Simulation summary

* RbLiMgSe2 (I-4m2): r2SCAN meta-GGA unit cell volume (10 atoms) 262.1 Å³
* AlB2-type scandium diboride: MACE-MPA-0 (machine-learned potential) unit cell volume (3 atoms) 30.08 Å³
* SrCaIr3O8 (R3m): DFT (PBEsol) conventional cell volume (hexagonal axes) 521.0 Å³, number of formula units Z 3
* Li4HgGeO4 (C2/m): MACE-MPA-0 (machine-learned potential) unit cell volume 228.9 Å³, number of formula units Z 2
* Ti2Nb3Cu5 (P4/mmm): DFT (PBEsol) conventional cell volume 141.8 Å³, number of atoms in the cell 10, volume per atom 14.18 Å³
* LuScCu2O4 (P-3m1): MACE-MPA-0+D3(BJ) (machine-learned potential) unit cell volume (8 atoms) 108.5 Å³
* Ca3Ag7Ge4 (Imm2): r2SCAN meta-GGA volume of the conventional unit cell 566.4 Å³, number of atoms in the cell 28
* PtSbS (P213): HSE06 hybrid DFT cell volume 239.2 Å³, number of formula units Z 4